With r²SCAN, we obtain for Tb₃Rh₂Cd₃ [P6̄2m] a volume of the unit cell (Z = 1) of 179.4 Å³.
With optB88-vdW, we obtain for ZnCd3O4 [Pm-3m] a volume of the unit cell of 100.6 Å³, a number of atoms in the cell of 8 and a volume per atom of 12.58 Å³.
With PET-OMat-S (machine-learned potential), we obtain for Ti₃Mo₅ [P4/mmm] a volume of the unit cell (8 atoms) of 126.7 Å³.
With PET-OMat-S (machine-learned potential), we obtain for Mn₆Fe₃Co₂Ge [Cmmm] a volume of the unit cell of 281.3 Å³ and a number of atoms in the cell of 24.
Calculations on δ-AuSn with MACE-MPA-0 (machine-learned potential) yield a volume of the unit cell of 95.39 Å³, a number of formula units Z of 2 and a volume per atom of 23.85 Å³.
Calculations on Ti4GeSiC2 [P-6m2] with PBEsol yield a volume of the unit cell of 102.3 Å³, a number of formula units Z of 1 and a volume per atom of 12.79 Å³.
With PBEsol, we obtain for Nb₄VC₂N₃ [Cm] a volume of the unit cell of 207.3 Å³, a number of formula units Z of 2 and a volume per atom of 10.36 Å³.
With PBE, we obtain for La₂YScO₆ [Pm] a volume of the unit cell of 167.6 Å³ and a number of formula units Z of 1.
With r²SCAN, we obtain for BaCu₃Al₂ [Cmcm] a volume of the unit cell of 449.8 Å³, a number of atoms in the cell of 24 and a volume per atom of 18.74 Å³.
Calculations on KLi₂AcBi₂ [P3̄m1] with r²SCAN yield a volume of the unit cell of 192.3 Å³ and a number of atoms in the cell of 6.
Calculations on Ta₂Co₃Al [Cmmm] with r²SCAN yield a volume of the unit cell of 157.4 Å³ and a number of atoms in the cell of 12.
Calculations on Ag₇Cd [Fmmm] with r²SCAN yield a volume of the unit cell (32 atoms) of 563.0 Å³.